Computed values

Compound, Symmetry, Functional, Remark, Total spin moment [μB/formula unit]
Hg2TcF6, P-1, r2SCAN meta-GGA, -, 0.00
Nb2Mn3Ir, P6_3/mmc, r2SCAN meta-GGA, -, 0.00
YB, R-3m, r²SCAN+D4, -, 0.00
Mo2CrB2H, P4/mbm, r2SCAN meta-GGA, -, 0.00
Cu3Ag6Zn2Si2, I-43m, r2SCAN meta-GGA, -, 0.00
Ti2MoS4, C2/m, r2SCAN meta-GGA, -, 0.00
Ta2NiRh5, Pbam, revTPSS, -, 0.00
fluorite-type cobalt disilicide, Fm-3m, DFT (PBEsol), -, 0.00
HfGa3, I4/mmm, DFT (PBE), -, 0.00
NbVTcGa, F-43m, r2SCAN meta-GGA, -, 2.0
BaTe3 (barium tritelluride), P-42_1m, r²SCAN+rVV10, -, 0.00
CaReF6, R-3, PBEsol+SOC, other calculations of this phase find no net moment, 2.88